First-principles data

Task: estimate the r2SCAN+U result for MnVO2F4 (P1).
Answer: unit-cell volume 97.28 Å³ and number of atoms in the cell 8

Q: What does DFT-r2SCAN give for CaLa4Si3O13 (P6_3, no. 173)?
A: The cell volume (42 atoms) is 576.2 Å³.

Task: estimate the vdW-DF-cx result for NaBa2TcO6 (Fm-3m, no. 225).
Answer: volume of the conventional unit cell 559.6 Å³ and number of formula units Z 4

Q: What does DFT-HSE06 give for kesterite CZGS (I-4, no. 82)?
A: The cell volume (Z = 2) is 302.9 Å³.

Task: estimate the r2SCAN+SOC result for NaAg2TlCl6 (R3).
Answer: unit cell volume (hexagonal axes, 30 atoms) 747.5 Å³

Task: estimate the DFT-r2SCAN result for Sr4Ca2V5MoO18 (P4/mmm, no. 123).
Answer: volume of the unit cell 341.7 Å³, number of formula units Z 1 and volume per atom 11.39 Å³

Q: What does PET-MAD-S 1.6 (machine-learned potential) give for Ag3Si (Pmm2)?
A: The unit cell volume is 66.67 Å³ and the number of atoms in the cell is 4.

Q: What does DFT-r2SCAN give for EuB2O3F2 (Pmn21)?
A: The volume of the unit cell is 176.2 Å³ and the number of atoms in the cell is 16.

Q: What does r2SCAN+U give for Rb3MnO3 (P2_1/c, no. 14)?
A: The cell volume V (Z = 4) is 569.5 Å³.

Task: estimate the EAM (force field) result for CoAg (P-6m2).
Answer: volume of the unit cell 28.56 Å³ and number of atoms in the cell 2

Task: estimate the MACE-MPA-0 (machine-learned potential) result for silver(I) oxide (Ag2O) (Pnma, no. 62).
Answer: unit cell volume 177.0 Å³ and number of atoms in the cell 12

Task: estimate the DFT-PBE result for In2AlN3 (P-3m1, no. 164).
Answer: unit cell volume (6 atoms) 68.97 Å³